Computed values

Formula; Space group; Method; Result
SrSc5In3; P63/mcm; DFT-r2SCAN; "average net Bader charge per Sr atom 1.08 e; average net Bader charge per Sc atom 1.23 e; average net Bader charge per In atom -2.41 e"
SrIn2Te2Se2; Cccm; r2SCAN+rVV10; "average net Bader charge per Sr atom 1.54 e; average net Bader charge per In atom 0.98 e; average net Bader charge per Te atom -0.81 e; average net Bader charge per Se atom -0.94 e"